First-principles data

## P63mc CdS(10-10) on R3m InSe(0001)
r2SCAN+rVV10 with HSE06 band edges results
valence offset (film less substrate): -0.345 eV
conduction offset (film less substrate): 0.722 eV

## tetragonal InGaSb2(100) [zincblende (110)]/wurtz-stannite Cu2MgSiS4(010) interface
r2SCAN+rVV10 with HSE06 band edges results
valence offset (film less substrate): 1.52 eV
conduction offset (film less substrate): -1.47 eV

## trigonal SrSb2O6(11-20)/rhombohedral MoS2(0001) interface
r2SCAN+rVV10 with HSE06 band edges results
valence offset (film less substrate): -2.90 eV
conduction offset (film less substrate): 0.54 eV

## rhombohedral NiCl2(0001)/hexagonal BeO(10-10) interface
r2SCAN+rVV10 with HSE06 band edges results
valence offset (film less substrate): 0.263 eV
conduction offset (film less substrate): -5.10 eV

## Fm-3m NaBr(100) on P63/mmc InSe(0001)
r2SCAN+rVV10 with HSE06 band edges results
valence offset (film less substrate): -1.15 eV
conduction offset (film less substrate): 3.07 eV

## tetragonal ZnGeP2(101)/tetragonal CuInS2(101) interface, lattice match 2
r2SCAN+rVV10 results
remark: this method missed its lab check
valence offset (film less substrate): 0.00 eV
conduction offset (film less substrate): 1.05 eV

## tetragonal BaTiO3(110)/rhombohedral Sb2TeSe2(0001) interface
r2SCAN+rVV10 with HSE06 band edges results
valence offset (film less substrate): -1.90 eV

## monoclinic Y2SiO5(10-1)/tetragonal SnO2(110) interface
r2SCAN+rVV10 with HSE06 band edges results
valence offset (film less substrate): 0.208 eV
conduction offset (film less substrate): 3.92 eV

## Pm-3m CsBr(110) on Pnma GeSe(001)
r2SCAN+rVV10 with HSE06 band edges results
valence offset (film less substrate): -1.92 eV
conduction offset (film less substrate): 2.31 eV

## tetragonal Ba3TiS5(001)/rock-salt MgO(100) interface
r2SCAN+rVV10 with HSE06 band edges results
valence offset (film less substrate): 2.73 eV
conduction offset (film less substrate): -1.76 eV

## α-BaCu2S2(100)/cubic Si(111) interface, lattice match 3
r2SCAN+rVV10 with HSE06 band edges results
valence offset (film less substrate): -0.271 eV
conduction offset (film less substrate): 0.645 eV

## cubic Na2S(111)/hexagonal MoSe2(0001) interface, lattice match 2
r2SCAN+rVV10 with HSE06 band edges results
valence offset (film less substrate): 0.232 eV
conduction offset (film less substrate): 2.42 eV